First-principles data

Compound  Symmetry  Functional  Remark  Result
tetragonal Cu<sub>4</sub>TiTe<sub>4</sub> (copper titanium telluride)  I-42m, tetragonal  r2SCAN meta-GGA  signs depend on the cell's orientation  SHG coefficient d<sub>14</sub> -148 pm/V
monoclinic MgZn<sub>2</sub>O<sub>3</sub> (magnesium zinc oxide)  Cc, monoclinic  r2SCAN meta-GGA  signs depend on the cell's orientation  SHG coefficient d<sub>33</sub> 6.57 pm/V; SHG coefficient d<sub>12</sub> 4.37 pm/V; SHG coefficient d<sub>11</sub> -4.25 pm/V; SHG coefficient d<sub>31</sub> -3.11 pm/V; SHG coefficient d<sub>32</sub> -2.90 pm/V; SHG coefficient d<sub>13</sub> 0.01 pm/V
Sr2As6O11  P1  r2SCAN meta-GGA  signs depend on the cell's orientation  SHG coefficient d<sub>11</sub> -1.91 pm/V; SHG coefficient d<sub>32</sub> 1.86 pm/V; SHG coefficient d<sub>22</sub> 1.26 pm/V; SHG coefficient d<sub>23</sub> 1.03 pm/V; SHG coefficient d<sub>14</sub> -0.62 pm/V; SHG coefficient d<sub>33</sub> 0.43 pm/V
triclinic ZnInGaSeS<sub>3</sub>  P1, triclinic  r2SCAN meta-GGA  signs depend on the cell's orientation  SHG coefficient d<sub>11</sub> -1.25 pm/V; SHG coefficient d<sub>16</sub> 1.18 pm/V; SHG coefficient d<sub>12</sub> -0.90 pm/V; SHG coefficient d<sub>13</sub> 0.11 pm/V
La2Si2O7  P1  r2SCAN meta-GGA  signs depend on the cell's orientation  SHG coefficient d<sub>22</sub> 0.74 pm/V; SHG coefficient d<sub>12</sub> 0.66 pm/V; SHG coefficient d<sub>11</sub> -0.53 pm/V; SHG coefficient d<sub>31</sub> 0.46 pm/V; SHG coefficient d<sub>33</sub> -0.36 pm/V; SHG coefficient d<sub>23</sub> 0.29 pm/V
monoclinic dilithium tartrate (C<sub>4</sub>H<sub>4</sub>Li<sub>2</sub>O<sub>6</sub>)  Cc, monoclinic  r2SCAN meta-GGA  signs depend on the cell's orientation  SHG coefficient d<sub>11</sub> -1.45 pm/V; SHG coefficient d<sub>13</sub> -0.70 pm/V; SHG coefficient d<sub>33</sub> -0.47 pm/V; SHG coefficient d<sub>31</sub> -0.47 pm/V; SHG coefficient d<sub>12</sub> -0.22 pm/V; SHG coefficient d<sub>32</sub> 0.10 pm/V
hexagonal ordered W<sub>0.5</sub>Mo<sub>0.5</sub>Se<sub>2</sub>  P-6m2, hexagonal  r2SCAN meta-GGA  signs depend on the cell's orientation  SHG coefficient d<sub>22</sub> -9.63 pm/V